compound	space group	method	width of hyperbolic range [eV]	mean interband ε2 from 800 to 2500 nm
monoclinic RhPd₂Sb₄	C2/m	r2SCAN	0.00	42
orthorhombic LaIrPd	Imma	r2SCAN	0.00	39
Mg5Rh2AgBi2	P4/mbm	r2SCAN	0.00	54
tetragonal NbNi₅Cu₂	I4/mmm	r2SCAN	0.00	53
hexagonal Hf₃Pd₂Zn₃	P6̄2m	r2SCAN	0.00	37
hexagonal BaC₈	P6/mmm	r2SCAN	0.38	12
Sr2ZnAl3	Pmm2	r2SCAN	0.00	18
monoclinic Ca₂AuSi	P2₁/m	r2SCAN	0.12	18